MACE-MPA-0 (machine-learned potential) predicts that Ir4Pt6Ni2CuAu3 (P1) has a unit cell volume (Z = 1) of 240.9 Å³.

r2SCAN meta-GGA predicts that tetragonal ZnCo₃S₄ (No. 121) has a unit cell volume (16 atoms) of 294.1 Å³ and a volume per atom of 18.38 Å³.

r2SCAN meta-GGA predicts that tetragonal TiCoSb (No. 129) has a unit cell volume (6 atoms) of 97.23 Å³.

r²SCAN+D3(BJ) predicts that Cu2VTe2S2 (Cmm2) has a unit cell volume of 330.6 Å³ and a number of formula units Z of 2.